DFT results

SrCaZnAs2 [Cmc21, #36] / r²SCAN / Frohlich binding (hole) 20 meV / Frohlich binding (electron) 18 meV
Cd4TeSe3 [P-43m] / r²SCAN / Frohlich binding (hole) 22 meV / Frohlich binding (electron) 8 meV
HT-clinoenstatite magnesium metasilicate / r²SCAN / Frohlich binding (hole) 506 meV / Frohlich binding (electron) 162 meV
β-tellurium(VI) oxide / r²SCAN / Frohlich binding (hole) 310 meV / Frohlich binding (electron) 101 meV
ordered ZnTe0.5Se0.5 [P-4m2, #115] / r²SCAN / Frohlich binding (hole) 16 meV / Frohlich binding (electron) 9 meV